Simulation summary

r²SCAN+rVV10 gives rhombohedral intermetallic V₃Rh (R3̄m) a unit cell volume (hexagonal axes) of 162.6 Å³ and a number of atoms in the cell of 12.
PET-OMAD-S (machine-learned potential) predicts that bcc molybdenum has a unit cell volume of 30.66 Å³ and a number of atoms in the cell of 2.